Formula, Symmetry, Theory, m*_DOS (electrons) [m0], Effective density of states in the conduction band at 300 K [per cm³], E_CB2 − E_CB1 [eV], Hole effective mass mp* [m0], Valence-band density-of-states effective mass [m0], Effective DOS Nv (T = 300 K) [per cm³]
PbInF4, P-1, r2SCAN, 1.4, 4.3e+19, 0.59, 6.7, 9.5, 7.4e+20